First-principles data

When KH2ICl8 in P-1 is calculated with r²SCAN+rVV10, the m_e* along c is 0.27 m_0 and the electron effective mass at 27° from the normal to the ac plane is 36 m_0. We ran r²SCAN+rVV10 on C9H13NO5 in P-1 and found that its nitrogen electric field gradient (V_zz) is -9.87 ×10²¹ V/m², its η of the EFG at N is 0.86, its N quadrupolar coupling constant C_Q (absolute value) is 4.88 MHz and its highest N NQR frequency is 4.71 MHz. When tin iridium sulfide (Sn3IrS8) in C2/m is calculated with r²SCAN+rVV10 (remark: metallic, and in good metals electrons carry most of the heat), the Pugh's ductility index (B/G) is 1.77, the longitudinal elastic wave velocity (v_l) is 4.04 km s⁻¹, the transverse sound velocity is 2.29 km s⁻¹, the Debye sound velocity v_D is 2.55 km s⁻¹, the Debye temperature is 275 K and the κ_ph,min is 0.63 W/m-K. When barium molybdenum nitride (Ba3MoN4) in P-421c is calculated with r2SCAN meta-GGA, the computed minimum vertical gap between the valence and conduction bands is 1.82 eV. We ran r²SCAN with HSE06 band edges on Cl on O's site in Ag2Zr(SeO3)2F2 in Cmce (site 8f at 0 0.24 0.92, in equilibrium with the phases into which the crystal would decompose) and found that its energy of formation for net charge +1 with the electron chemical potential at the VBM is -0.14 eV, its energy of formation for net charge 0 with the electron chemical potential at the VBM is 1.22 eV, its energy of formation for net charge -1 with the electron chemical potential at the VBM is 3.33 eV, its energy of formation for net charge -2 with the electron chemical potential at the VBM is 7.46 eV and its energy of formation for net charge -3 with the electron chemical potential at the VBM is 11.63 eV. When a Sc substitutional on Mg (Sc_Mg) in calcite-type MgCO3 is calculated with r²SCAN with HSE06 band edges, the charge-state transition level (2−/3−) referenced to the VBM is 7.08 eV. We ran r²SCAN and r²SCAN+rVV10 on BiAs3Se6 in P21/m and found that its total (electronic + ionic) dielectric constant is 76.0. When zirconium bromide (ZrBr2) in R3m is calculated with HSE06 hybrid DFT, the computed minimum vertical gap between the valence and conduction bands is 1.91 eV and the computed band gap in the presence of spin-orbit coupling is 1.08 eV. We ran r2SCAN meta-GGA on Hf2PdZn3 intermetallic in P6/mmm and found that its electron occupation of the 5d subshell per hafnium atom is 3.4, its E_F-referenced center of mass of the occupied Hf 5d partial DOS is -2.22 eV, its electron occupation of the 4d subshell per palladium atom is 9.3, its E_F-referenced center of mass of the occupied Pd 4d partial DOS is -3.66 eV, its electron occupation of the 3d subshell per zinc atom is 9.9 and its E_F-referenced center of mass of the occupied Zn 3d partial DOS is -7.39 eV. We ran DFT-LDA on RbCsPb2As2 in C2/m (remark: without LO-TO splitting) and found that its highest-frequency Γ mode without LO–TO splitting is 186 cm⁻¹. When BaCa2Si3O9 in P-1 is calculated with diffusion Monte Carlo on cohesion (with LDA's fixed nodes, against r²SCAN+rVV10), the cohesive energy correction ΔE_coh from diffusion quantum Monte Carlo is -0.13 eV per atom. When In4PAs2Sb in Pmm2 is calculated with PET-MAD-S 1.6 (machine-learned potential), the Θ_D (elastic) is 230.5 K. We ran r2SCAN meta-GGA on gamma-Y2Si2O7 and found that its mean vibrational wavenumber of the Y sublattice is 191 cm⁻¹, its mean vibrational wavenumber of the Si sublattice is 591 cm⁻¹ and its mean vibrational wavenumber of the O sublattice is 485 cm⁻¹. We ran HSE06+D3 on YClBr2 in C2/m and found that its lowest zone-centre optic mode frequency (negative when imaginary) is 39.79 cm⁻¹. We ran BLYP on AgSbF6 in R-3 and found that its average electron effective mass is 0.79 m_0. When Ba2SrY2Cu2PtO10 in C2/m is calculated with r2SCAN meta-GGA, the net spin moment is 0.00 μ_B/atom. We ran DFT (PBEsol) on Ti15MnC13 in R3m and found that its maximum on-site magnetic moment is 1.79 μ_B, its saturation magnetic polarisation J_s is 0.00 T, its magnitude of the spin polarisation of the Fermi-level density of states is 0.00 % and its min(E_non-FM) − E_FM is -16 meV per magnetic atom. When HfTi in Cmcm is calculated with r2SCAN meta-GGA, the reflectivity (450 nm) is 55 %, the reflectivity (550 nm) is 58 %, the reflectivity (633 nm) is 61 % and the reflectivity (650 nm) is 61 %. When sodium scandium plutonium sulfide (Na4ScPu3S8) in R-3m is calculated with r2SCAN meta-GGA, the ΔE_f is -1.95 eV per atom. We ran r2SCAN meta-GGA on palladium ruthenium telluride (PdRuTe4) in P21/c and found that its average QTAIM atomic volume of Pd is 18.8 Å³, its average QTAIM atomic volume of Ru is 17.8 Å³ and its average QTAIM atomic volume of Te is 26.2 Å³. We ran r2SCAN meta-GGA on calcium niobium oxide (CaNbO3) in R-3c and found that its RI at 193 nm is 1.967 and its imaginary part of the refractive index at 193 nm is 1.390. We ran r²SCAN shifted to the HSE06 gap on francium rubidium lead fluoride (Fr2RbPbF6) in Fm-3m and found that its direct optical absorption coefficient α at λ = 589 nm is 0.00 per μm and its ideal solar cell efficiency for a 0.5 μm thick absorber with direct absorption only is 4.3 %. When a neutral vacant N site (Va_N) (next to 1 Ge and 3 Si) in SnGe2Si3N8 in Imm2 (28 atoms per supercell) is calculated with HSE06 hybrid DFT, the computed largest energy gap near the Fermi level is 0.969 eV and the computed occupied-unoccupied gap is 0.000 eV. We ran DFT-LDA on Tl4H2SeSBr2 in Pm and found that its ΔE_f is -0.58 eV per atom.